DFT results

r²SCAN predicts that mullite-type Bi2Al4O9 has a position of the hole polaron level relative to the valence band edge of 1.74 eV and a self-trapping energy of the hole polaron of 0.549 eV.
r²SCAN gives Bi2Si3O9 (P63/m, no. 176) a position of the hole polaron level relative to the valence band edge of 1.60 eV and a self-trapping energy of the hole polaron of 0.31 eV.